Task: estimate the r²SCAN result for Hf₇Pd₃₅Te₁₂ [#139].
Answer: unit cell volume (108 atoms) 2121 Å³

Task: estimate the PBEsol result for SrZn₂Cu₃ [#191].
Answer: unit cell volume (6 atoms) 97.56 Å³

Q: What does r²SCAN give for RhSi₂₉N₄₀ [#6]?
A: The unit cell volume is 734.3 Å³ and the number of atoms in the cell is 70.

Task: estimate the SevenNet-l3i5 (machine-learned potential) result for strontium peroxide (SrO₂) [#71].
Answer: unit cell volume (Z = 2) 92.97 Å³

Q: What does r²SCAN give for PaZrTc₂ [#225]?
A: The unit cell volume (16 atoms) is 302.2 Å³ and the volume per atom is 18.89 Å³.

Q: What does EAM (force field) give for Ti2TaCu6 [P6/mmm]?
A: The unit cell volume (9 atoms) is 125.2 Å³.

Task: estimate the HSE06 result for Ba₁₆Cu₃₁InO₃₂ [#12].
Answer: unit cell volume 2706 Å³ and number of atoms in the cell 160

Q: What does r²SCAN give for LiAl₂AsS₂ [#119]?
A: The unit cell volume (Z = 2) is 249.1 Å³.

Task: estimate the r²SCAN result for ZnGe₁₃Si₁₇P [#1].
Answer: unit cell volume 675.2 Å³ and number of atoms in the cell 32

Q: What does r²SCAN give for Hf₂Ir [#123]?
A: The unit cell volume (Z = 2) is 113.2 Å³ and the volume per atom is 18.87 Å³.

Task: estimate the PW91 result for silver aluminium telluride (AgAlTe₂) [#164].
Answer: unit cell volume 101.7 Å³ and number of formula units Z 1

Task: estimate the LDA result for CFN [Imm2].
Answer: unit cell volume 85.80 Å³ and number of formula units Z 2